{"formula": "CdFePa2O8", "sg": "I-4", "xc": "DFT-r2SCAN", "ΔE_hull [meV per atom]": 91, "atomisation energy per atom [eV per atom]": 6.20, "crystallographic density D_x [g/cc]": 8.19, "SOC-corrected formation energy [eV per atom]": -2.779}
{"formula": "WSn2S4Se2", "sg": "P-1", "case": "C2/m order", "xc": "r²SCAN+rVV10", "density of states N(E) averaged over approximately E_F ± 0.4 eV [states/eV per atom]": 0.397}
{"formula": "ordered Ga0.75Al0.25P0.5As0.5", "sg": "Fmm2", "case": "+1.5% biaxial strain in the (100) plane, other dimensions held", "xc": "MS2", "energy relative to the unstrained structure [meV per atom]": 5.956, "average in-plane stress (σ_xx + σ_yy)/2 (tensile > 0) [GPa]": 2.860}
{"formula": "Ni4ZnO5", "sg": "C2/m", "xc": "DFT-HSE06", "remark": "not the ground state; doubtful", "computed VBM–CBM gap [eV]": 3.4}
{"formula": "hexagonal LaGa2(0001) covered by hexagonal NdGa2(0001), lattice match 4", "xc": "r²SCAN+rVV10", "ideal work of separation (W_sep) [J m⁻²]": 3.22, "shortest distance across the interface [Å]": 3.26, "Φ(NdGa2) − Φ(LaGa2) [eV]": -0.864}
{"formula": "Fe2NiPt", "sg": "Pmmm", "xc": "DFT-r2SCAN", "worst-axis ρ_0λ [×10⁻¹⁶ Ω m²]": 8.98, "spin polarisation of the current [%]": 42}
{"formula": "LuCrO2", "sg": "P2/c", "xc": "r²SCAN+U", "CBM effective mass [m_e]": 0.41}
{"formula": "ScZr2Ru3", "sg": "P4/mmm", "case": "(001) face, Ru-terminated, with Zr beneath", "xc": "DFT-r2SCAN", "workfunction [eV]": 4.0}